Ga2SbAs3 in P31; r2SCAN+rVV10; volume of the conventional unit cell 450.5 Å³; number of formula units Z 3
wurtzite cadmium selenide; LDA; conventional cell volume 108.3 Å³; number of atoms in the cell 4